At the r²SCAN level, HfZrAsP [P6_3mc, No. 186] shows a unscreened plasma energy of free electrons of 3.07 eV, a least unscreened plasma energy over polarisations of 2.41 eV, a lowest plasmon of 19.15 eV, a sunlight absorbed by an opaque piece of 46 %, a daylight through a 10 nm film of 26 % and a width of hyperbolic range of 0.00 eV.